{"compound": "CaFe2SiO6", "space_group": "C2", "method": "r²SCAN+U", "unit cell volume (Z = 4) [Å³]": 461.2}